First-principles data

compound; space group; method; imaginary part of the dielectric constant due to interband transitions at 3 eV; imaginary part of the dielectric constant due to interband transitions at 5 eV
ZrPd5Zn; P4/mmm; r2SCAN meta-GGA; 16; 7.7